First-principles data

At the DFT-r2SCAN level, N<sub>2</sub>NiSc<sub>2</sub> in I4/mmm shows an atomic volume of 11.7 A^3/atom.
According to DFT-r2SCAN, AlAu<sub>2</sub>GeLa in P4/nmm has an atomic volume of 20.8 A^3/atom.